[DFT-HSE06] IrGaSe3 (Pnma): calculated E_g (direct) = 2.36 eV, calculated E_g^SOC = 2.23 eV, calculated direct gap E_g,dir with spin-orbit coupling included = 2.25 eV
[DFT-r2SCAN] Bi2CuO4 (I4cm), at 300 K: lattice thermal conductivity κ_L in the a direction = 5.3 W m-1 K-1, κ_L along b = 5.3 W m-1 K-1, κ_L along c = 6.4 W m-1 K-1
[r2SCAN+rVV10] tetragonal AlInAs2(001) [zincblende (100)] deposited on cubic cadmium sulfide (100), fit 2 (remark: not checked against measurements): valence band discontinuity ΔE_v (positive if higher in the film) = 0.88 eV, conduction band discontinuity ΔE_c (positive if higher in the film) = 0.49 eV
[DD-RSH-CAM] MgCdZnHgTe4 (Pmm2): calculated lowest direct bandgap = 1.633 eV
[r2SCAN with HSE06 band edges] Sr7ZrB6O18 (R-3), substitutional chromium impurity at the zirconium site: zero-phonon line for electron capture in charge state 0 = 4.00 eV, Franck–Condon shift for electron capture at charge 0 = 0.99 eV, average vibrational quantum for electron capture by a centre of charge 0 = 98 meV, lower bound on the Huang–Rhys factor S for electron capture in charge state 0 = 10.2, classical ΔE_b for nonradiative electron capture at charge 0 = 2.28 eV, emission peak energy for radiative electron capture in charge state 0 = 3.01 eV
[DFT-r2SCAN] CuPd5Sc6 (Immm): elastic tensor component C11 = 171 GPa, elastic tensor component C12 = 94.6 GPa, elastic tensor component C13 = 83.6 GPa, elastic tensor component C22 = 162 GPa, elastic tensor component C23 = 94.9 GPa, elastic tensor component C33 = 171 GPa
[DFT-r2SCAN] Zn5Ir7B3 (Pmma): compression modulus = 241 GPa
[DFT-HSE06] PtP (R-3m): N(E) within ~0.2 eV of E_F = 0.409 states/eV per atom, average Fermi velocity = 7.752 10⁵ m/s
[r2SCAN+rVV10] C6H5N3O3 (P21/c): d_NN(H–N) = 1.07 Å, d_NN(C–H) = 1.08 Å, d_NN(C–N) = 1.16 Å, d_NN(O–N) = 1.24 Å, shortest C–C bond length = 1.38 Å
[r2SCAN with HSE06 band edges] Mg3HgS4 (Pmn21), interstitial Mg, in the growth that favours it most (remark: further charges may be stable): E_f(q = +2, E_F = E_VBM) = -1.33 eV, E_f(q = +1, E_F = E_VBM) = 0.92 eV, E_f(q = 0, E_F = E_VBM) = 2.72 eV
[DFT-r2SCAN] Ba2Sn3O8 (C2/m): elastic tensor component C46 = -2.7 GPa
[DFT-r2SCAN] CuLu2O4 (I4/mmm) (remark: has imaginary modes): most negative phonon frequency = -230 cm⁻¹, frequency of the highest phonon mode = 696 cm⁻¹, ω_LO,max at Γ = 696 cm⁻¹
[DFT-r2SCAN] CoFe4V (P4/mmm): magnetic moment on the vanadium atom = -1.42 Bohr magnetons, magnetic moment on the cobalt atom = 1.94 Bohr magnetons
[DFT-r2SCAN] Cr2LaSi2C(0 0 1) surface (P4/mmm), outermost layer half a layer of La, subsurface Si: E_vac − E_F = 2.2 eV
[DFT-r2SCAN] AgLuKFrCl6 (F-43m): hole conductivity effective mass (directional harmonic mean) = 0.914 m_e, median energy of optical excitations = 9.694 eV
[DFT-r2SCAN] RhMn3La2P4 (P-4m2): electric field gradient (EFG) V_zz at lanthanum nuclei = -0.97 ×10²¹ V/m², La-site field-gradient asymmetry parameter = 0.98, unsigned quadrupole coupling constant (QCC) of La = 4.82 MHz, highest nuclear quadrupole resonance frequency of lanthanum = 0.927 MHz, electric field gradient (EFG) V_zz at rhodium nuclei = 5.80 ×10²¹ V/m², Rh-site field-gradient asymmetry parameter = 0.00
[DFT-r2SCAN] Ir4FeY2B4 (Fmmm): compression modulus = 218 GPa
[DD-r2SCANH with spin-orbit coupling] InZn2PN4 (Pmn21): DD-r2SCANH minimum direct gap minus fundamental gap = 0.01 eV
[r2SCAN+rVV10 with HSE06 band edges] Pnma GdScO3(110) on I41/amd BaCu2O2(100) (remark: 4f levels left out): valence band discontinuity ΔE_v (positive if higher in the film) = -1.83 eV, conduction band discontinuity ΔE_c (positive if higher in the film) = 1.87 eV
[DFT-r2SCAN] GdSeO4Cl (C2/m): electric field gradient (EFG) V_zz at chlorine nuclei = 4.23 ×10²¹ V/m², Cl-site field-gradient asymmetry parameter = 0.59, unsigned quadrupole coupling constant (QCC) of Cl = 8.36 MHz, highest nuclear quadrupole resonance frequency of chlorine = 4.42 MHz
[HISS] AgPd2Ca3 (P4/mmm), substitutional gold impurity at the silver site, on 1 of 4 sublattice sites: N(E) within ~0.4 eV of E_F = 0.316 states/eV per atom
[LAK] FeRbF6 (R-3m): hole conductivity effective mass (directional harmonic mean) = 3.981 m_e, highest spin moment of any atom = 2.630 Bohr magnetons
[DFT-r2SCAN] ZrHf15 (P-6m2): position of the reflectivity dip = 410 nm, dip reflectance = 54 %
[r2SCAN+rVV10] Ag2CaF12 (P-4m2): conduction-band density-of-states effective mass = 2.1 m_e, N_c at 300 K = 7.6e+19 cm⁻³, energy distance from the lowest conduction band to the next = 0.00 eV, m_h* = 7.6 m_e, hole DOS effective mass = 12 m_e, effective density of states in the valence band at 300 K = 1.1e+21 cm⁻³
[DFT-r2SCAN] In4CaSrO8 (R3m): V/N = 15 Å3/atom
[DFT-r2SCAN] GeSi (P-6m2): formation energy = 0.0 eV/atom
[DFT-r2SCAN] LiSrTlSn (R3m): calculated band-gap energy = 0.0 eV
[r2SCAN+U+rVV10] CdI2-type cobaltous bromide: Curie–Weiss θ = 4.6 K [lab value: Curie-Weiss temperature -20 K (powder)]
[DFT-r2SCAN] ZnTiHfN(1 5 0) surface (Cmcm): E_vac − E_F = 3.7 eV
[DFT-r2SCAN] AlFe8Sc3 (R3m): shear elastic modulus = 69 GPa, Young's modulus = 173 GPa
[DFT-r2SCAN] PdKF5 (C2/c): d_NN(Pd–F) = 1.90 Å, d_NN(K–F) = 2.67 Å
[DFT-HSE06] Ta2MoW3 (Cmmm): calculated band-gap energy = 0.0 eV